First-principles data

When HfWO₅ in I4mm is calculated with r²SCAN+rVV10, the calculated direct band gap is 1.936 eV. When RbPoF₅ in I4mm is calculated with G0W0@r²SCAN (with r²SCAN's spin-orbit coupling added), the smallest direct bandgap in single-shot GW (G₀W₀) with spin–orbit effects is 8.92 eV and the calculated minimum direct gap minus fundamental gap from G0W0 with spin-orbit coupling is 0.04 eV. When Bi2O2S in P4/nmm is calculated with optB86b-vdW, the mass density is 8.44 g/cm³ and the signed distance to the hull of all other phases (positive above) is 91 meV/atom. When 2H-metallic silver (P = 4.5 GPa) is calculated with PET-OMat-S (machine-learned potential), the lowest ω_opt(Γ) (< 0 if imaginary) is 72.06 cm-1. When BaMgGa₃ in I-4m2 is calculated with r2SCAN, the square root of the Fermi-surface average of v_F² is 6.32 10⁵ m/s and the ratio of the second-smallest to the smallest plasma frequency is 1.4. We ran r²SCAN+U+rVV10 on Zn2FeOCl5 in Pmm2 and found that its net magnetization is 0.00 μB per atom. When Sc₂TcAu in Fm-3m is calculated with LDA, the ΔEf is -0.55 eV per atom. When Ta₃AlC in Pm-3m is calculated with rev-vdW-DF2, the VRH Poisson's ratio is 0.484, the longitudinal sound speed in the polycrystalline material is 4.243 km/s, the vt (polycrystal) is 0.757 km/s and the elastic Debye temperature θD is 103.1 K. When disodium telluride in Fm-3m (P = 1.5 GPa) is calculated with HSE06@PBE, the calculated VBM–CBM gap is 3.04 eV. We ran r2SCAN on ScTaS4 in P2 and found that its ε(0) is 22.8. We ran r²SCAN+rVV10 with independent particles and r²SCAN+rVV10's gap, where absorption reaches 1 per μm on demicheleite-(Cl) (bismuth thiochloride) in Pnma (remark: by direct transitions alone, 0.41 eV above the indirect gap) and found that its photon energy at which the absorption coefficient reaches 1 μm⁻¹ is 2.53 eV. When Fr₂ThI₄Br₂ in I4/mmm is calculated with HSE06, the calculated VBM–CBM gap is 3.89 eV.